First-principles data

| crystal | space group | functional | plasma frequency [eV] | root-mean-square Fermi velocity [×10⁵ m/s] | resistivity–mean free path product (ρλ) [×10⁻¹⁶ Ω m²] | lowest free-carrier plasma energy [eV] | largest principal plasma frequency [eV] | electrical resistivity times electron mean free path (ρ·λ) for transport along the best axis [×10⁻¹⁶ Ω m²] |
|---|---|---|---|---|---|---|---|---|
| La2In5Ge | Pbam | r²SCAN | 4.48 | 6.85 | 18.2 | 4.41 | 4.54 | 17.9 |